First-principles data

Formula  Symmetry  System  Theory  Remark  Result
Ba5Rh2Pd2Ge4H5F  I-4m2, no. 119  -  DFT (PBEsol)  -  shear elastic modulus 23 GPa; Young modulus 60 GPa
AlCrTaO6  P42nm, no. 102  -  r²SCAN+U  -  Cr NQCC (absolute value) 31.5 MHz; highest pure quadrupole resonance frequency of chromium 16.0 MHz; electric field gradient (EFG) V_zz at tantalum nuclei 15.6 ×10²¹ V/m²; asymmetry parameter of the electric field gradient at Ta 0.27; Ta NQCC (absolute value) 1197 MHz; highest pure quadrupole resonance frequency of tantalum 255 MHz
h-BN  P63/mmc, no. 194  complex formed by Mg at the B position and a B monovacancy  HSE06 hybrid DFT  Mg_B–v_B(-4) may not be converged; Mg_B–v_B can rearrange into a lower defect; v_B(-3) may not be converged; v_B can rearrange into a lower defect  association energy (Fermi level at the conduction band minimum, energy released on pairing) 0.24 eV
FePd5  Cmmm, no. 65  -  r2SCAN meta-GGA  -  elastic modulus c44 94.0 GPa; elastic modulus c55 90.2 GPa; elastic modulus c66 98.5 GPa
Ni2AgSb  Fm-3m, no. 225  -  r2SCAN meta-GGA  -  lowest zone-center optical phonon frequency (negative if imaginary) 135.0 cm-1
HfTaPt6  P63/mmc, no. 194  -  DFT (PBEsol)  -  ΔH_f -0.9 eV per atom
Zr2Si  I4/mcm, no. 140  -0.75% uniaxial strain along [001]  rMS-RPBEl  -  D(E) averaged from about 0.2 eV below to about 0.2 eV above E_F 0.494 states/eV per atom; energy relative to the unstrained structure 0.733 meV atom⁻¹; uniaxial stress (tension positive) -1.609 GPa
melt-quenched amorphous Sn0.69Ga0.14Si0.11In0.06O1.9  -  -  r²SCAN with HSE06's shift  a learned potential made the glass  refractive index (633 nm) 1.995
CaGeO3 perovskite  Pnma, no. 62  Cl at the O position, site 4c at 0.49 0.25 0.57  HSE06 hybrid DFT  -  E(+/0) - E_VBM 3.86 eV; donor ionization energy (+/0) 0.02 eV
BaCaAu2Zn2  P-3m1, no. 164  -  optB88-vdW  without LO-TO splitting  highest phonon wavenumber at q = 0 (without LO–TO splitting) 195 cm-1
Sr2AuO2F  R-3m, no. 166  -  HSE06 hybrid DFT  -  calculated energy gap 3.9 eV
Th2IrBr2  R-3m, no. 166  -  r²SCAN+rVV10  -  ħω_p 2.41 eV; root-mean-square Fermi velocity 3.49 ×10⁵ m/s; product of resistivity and mean free path 29.9 ×10⁻¹⁶ Ω m²; ħω_p,min 0.44 eV; highest plasma frequency ω_p in any direction 2.94 eV; product of resistivity and electron mean free path along the most favourable axis 20.2 ×10⁻¹⁶ Ω m²